Computed values

1. EuSbO4 [P21/c, monoclinic]: r2SCAN volume magnetization μ_0M 0.90 T
2. Ce2US3 [P-3m1, trigonal]: r2SCAN volume magnetization μ_0M 0.064 T
3. Sr2Co3O8 [P-1, triclinic]: r2SCAN+U volume magnetization μ_0M 0.075 T
4. WCo10B3 [Fm-3m, cubic]: r2SCAN volume magnetization μ_0M 0.91 T, degree of spin polarisation at the Fermi energy -48 %
5. CoTi4Te4 [Ibam]: r2SCAN+rVV10 volume magnetization μ_0M 0.048 T, degree of spin polarisation at the Fermi energy 79 %
6. Mg3HfCo8 [P3m1, trigonal]: r2SCAN volume magnetization μ_0M 0.87 T, degree of spin polarisation at the Fermi energy -55 %
7. Na2BaPuCl8 [P2/m]: r2SCAN+U volume magnetization μ_0M 0.13 T
8. Y3Fe7Ni2 [R-3m, rhombohedral]: r2SCAN volume magnetization μ_0M 1.00 T, degree of spin polarisation at the Fermi energy -49 %